Simulation summary

crystal	method	result
cubic BaO(100)/cubic Ge(100)	r2SCAN+rVV10	shortest interfacial contact distance 1.98 Å; interface dipole potential -3.67 eV
trigonal ZrTe2(0001)/anti-K2NiF4-type Ca4P2O(101)	r2SCAN+rVV10	shortest interfacial contact distance 2.99 Å; interface dipole potential 1.90 eV
pyroxene-type BiGaO3(001)/kesterite-type Cu2ZnSnS4(100)	r2SCAN+rVV10	shortest interfacial contact distance 1.92 Å
orthorhombic CaNb2O4(100)/tetragonal BaTiO3(100)	r2SCAN+rVV10	shortest interfacial contact distance 2.13 Å
B2 SmRh(111)/rhombohedral Sb2Te2Se(0001)	r2SCAN+rVV10	shortest interfacial contact distance 2.61 Å; interface dipole potential -1.20 eV
WC-type ZrTe(10-10)/B1 MgO(100)	r2SCAN+rVV10	shortest interfacial contact distance 3.35 Å; interface dipole potential 0.283 eV
monoclinic LuTaO4(010)/SiO2(110) (I-42d)	r2SCAN+rVV10	shortest interfacial contact distance 1.68 Å; interface dipole potential -2.29 eV
cubic Pd3Sn(110)/monoclinic Ba3As14(010)	r2SCAN+rVV10	shortest interfacial contact distance 2.42 Å; interface dipole potential -0.63 eV
face-centered cubic Ag(100)/hexagonal YSF(10-10)	r2SCAN+rVV10	shortest interfacial contact distance 2.50 Å; interface dipole potential 0.349 eV
Fd-3m Si(111) on Fm-3m CdF2(111)	r2SCAN+rVV10	shortest interfacial contact distance 1.68 Å
cubic AcH2(110)/chalcopyrite MgGeP2(001)	r2SCAN+rVV10	shortest interfacial contact distance 1.92 Å
cubic Fe(110)/cubic antiperovskite K3AuO(110)	r2SCAN+rVV10	shortest interfacial contact distance 3.08 Å; interface dipole potential 2.85 eV